Simulation summary

orthorhombic K2PdAs2 (Cmcm)
functional: r²SCAN+rVV10
unit-cell volume (20 atoms): 548.2 Å³

orthorhombic Ba3SrBi2O (Immm)
functional: HSE12+SOC
unit-cell volume: 498.6 Å³
number of atoms in the cell: 14

tetragonal Ni2(AsO4)F (I41/amd)
functional: r²SCAN+U
unit-cell volume (Z = 4): 381.8 Å³

CsKTlTaSe4 (I222)
functional: r2SCAN
unit-cell volume: 562.7 Å³
number of formula units Z: 2

PtS (P42/mmc)
functional: GFN1-xTB (tight binding)
remark: doubtful: it relaxed to a cell whose proportions differ from the given one's by over 8%
unit-cell volume: 74.55 Å³
number of formula units Z: 2

rhombohedral Sb4Ga3P5As2 (R3m)
functional: PET-OMAD-S (machine-learned potential)
unit-cell volume (hexagonal axes, 42 atoms): 1141 Å³

ideal β-cristobalite germanium dioxide
functional: PBE
unit-cell volume: 514.6 Å³
number of atoms in the cell: 24

MgZr3Co2 (P4/mmm)
functional: r2SCAN
unit-cell volume: 110.9 Å³
number of atoms in the cell: 6

monoclinic YCI (C2/m)
functional: LDA
unit-cell volume: 277.6 Å³
number of formula units Z: 4
volume per atom: 23.14 Å³

monoclinic phosphorus pentaselenide (P2Se5) (P21/c)
functional: r²SCAN0
unit-cell volume (28 atoms): 830.2 Å³

LiI (Fm-3m)
functional: PBE
unit-cell volume: 221.1 Å³
number of formula units Z: 4

monoclinic NaLiNb2N4 (P2/m)
functional: PBEsol
unit-cell volume: 88.81 Å³
number of formula units Z: 1

rhombohedral ZnMn(CO3)2 (R-3)
functional: r²SCAN+U
unit-cell volume (hexagonal axes, Z = 3): 294.9 Å³

tetragonal Mn2OSe (I-42d)
functional: r2SCAN
remark: not the ground state
unit-cell volume (Z = 4): 297.2 Å³

LiTlPdF6 (P312)
functional: r2SCAN
unit-cell volume (9 atoms): 116.5 Å³

cubic cobalt (Co) (Pm-3n)
functional: PBEsol
unit-cell volume: 85.02 Å³
number of atoms in the cell: 8
volume per atom: 10.63 Å³

hexagonal InGa2N3 (P63mc)
functional: GFN1-xTB (tight binding)
unit-cell volume: 171.4 Å³
number of formula units Z: 2

Cd(OH)Cl·2H2O (P1)
functional: r²SCAN+rVV10
unit-cell volume: 209.2 Å³
number of formula units Z: 2

tetragonal Tl4PbTe3 (I4/mcm)
functional: vdW-DF2
unit-cell volume: 1236 Å³
number of formula units Z: 4

hexagonal AlBiO4 (P63mc)
functional: PBEsol
unit-cell volume: 309.7 Å³
number of atoms in the cell: 12
volume per atom: 25.80 Å³

orthorhombic In2Ga3As2Bi3 (Imm2)
functional: r2SCAN
unit-cell volume (20 atoms): 610.3 Å³

cubic KLaHfTiO6 (F-43m)
functional: WC
unit-cell volume (Z = 4): 506.6 Å³

rhombohedral ThU2CO4 (R-3m)
functional: r2SCAN
unit-cell volume (hexagonal axes): 355.4 Å³
number of formula units Z: 3

Zn3Ag (P-6m2)
functional: TM
unit-cell volume (4 atoms): 58.47 Å³

tetragonal Mg2ZrRh4Ge (P4/mmm)
functional: PBEsol
unit-cell volume: 118.1 Å³
number of formula units Z: 1

RbKZn2F6 (Fm-3m)
functional: PET-MAD-S 1.6 (machine-learned potential)
unit-cell volume: 541.1 Å³
number of atoms in the cell: 40

trigonal Cd2ZnS3 (P3m1)
functional: PET-OMAD-S (machine-learned potential)
unit-cell volume (6 atoms): 137.0 Å³

Rb3TlCu2F9 (P-3m1)
functional: r2SCAN
unit-cell volume: 230.9 Å³
number of formula units Z: 1

Hf2O (P-3m1)
functional: PBEsol
unit-cell volume (Z = 1): 44.98 Å³
volume per atom: 14.99 Å³

YRhZnCd3 (R3m)
functional: PET-OMat-S (machine-learned potential)
unit-cell volume (hexagonal axes, 18 atoms): 354.5 Å³

cubic KBaMnH6 (F-43m)
functional: r2SCAN
unit-cell volume (Z = 4): 504.0 Å³
volume per atom: 14.00 Å³

tetragonal Ta4Zr3W (P4/mmm)
functional: PBEsol
unit-cell volume (8 atoms): 150.8 Å³